DFT results

| Crystal | Symmetry | Case | Method | Remark | Result |
|---|---|---|---|---|---|
| tetragonal BaPdSiGe2 | No. 107 | (001) biaxial strain, ε = +0.75% | DFT (PBEsol) | - | volume 20.6 Å^3/atom |
| monoclinic HfO2 | P21/c | N on O's site next to Sc on Hf's site | hybrid DFT (HSE06) | - | E(+1/+2) - E_VBM 1.63 eV; E_CBM - E(+1/+2) 4.06 eV; E(-2/+1) - E_VBM 2.13 eV; E_CBM - E(-2/+1) 3.56 eV |
| triclinic CsH3P2O6 | No. 2 | temp. 300 K | DFT (r2SCAN) | - | single-grain lattice thermal conductivity κl (a axis, 100 nm grain) 1.0 W/(m K); lattice thermal conductivity κL of an individual 100 nm crystallite along the b axis 1.3 W/(m K); lattice contribution to the thermal conductivity along c within one grain of size 100 nm 0.64 W/(m K) |
| monoclinic KNH2 (potassamide) | No. 11 | (110) slab, top layer H, then H and KN | r2SCAN+rVV10 | - | surface energy per unit area 0.19 J m⁻² |
| trigonal Y2Sc3S4 | No. 164 | - | DFT (r2SCAN) | metallic, and in good metals electrons carry most of the heat | ratio of bulk modulus to shear modulus 1.85; longitudinal wave velocity 6.26 km s⁻¹; transverse sound velocity 3.51 km s⁻¹; Debye-averaged speed of sound 3.90 km s⁻¹; Debye temperature (ΘD) 425 K; glass limit of κ_lat 0.99 W/(m K) |
| Bi1.5Sb0.5S3 | Pnma | random alloy | r2SCAN+rVV10 | - | mixing enthalpy ΔH_mix 0.2 meV atom⁻¹; ΔH_mix/[x(1 − x)] 0.003 eV per shared site; D_calc 6.24 g/cc; unit-cell volume increase over the Vegard value 0.2 % |
| orthorhombic V5Rh6Zn | No. 71 | - | DFT (r2SCAN) | - | DOS at EF 0.53 per eV per atom |
| cubic ScPdNi4 | No. 216 | uniaxial ε_[110] = +3%, ε⊥ = 0 | DFT (r2SCAN) | - | lowest ω_opt(Γ) (< 0 if imaginary) 111.7 cm⁻¹ |